DFT results

formula, space group, theory, result
TaLaSr2As4, C2/m, optB86b-vdW, unit cell volume (Z = 2) 417.6 Å³
Ga4RhLaGe2, P4/mmm, PET-OMat-S (machine-learned potential), volume of the conventional unit cell (8 atoms) 156.8 Å³
Zr3ON, R32, SevenNet-0 (machine-learned potential), "unit cell volume (hexagonal axes, Z = 6) 431.2 Å³"
GaPd6Zr, Amm2, PBEsol, volume of the unit cell (48 atoms) 721.9 Å³
RhMn2P2, P-4m2, r2SCAN, cell volume V (Z = 1) 71.10 Å³
TmHo2Tl3Se6, C2/m, r2SCAN+rVV10, conventional cell volume (24 atoms) 671.5 Å³
chalcopyrite ZnGeP2, I-42d, PET-OMat-S (machine-learned potential), cell volume (Z = 4) 327.7 Å³
YK2O6Cl, Fm-3m, vdW-DF-cx, cell volume V (Z = 4) 487.9 Å³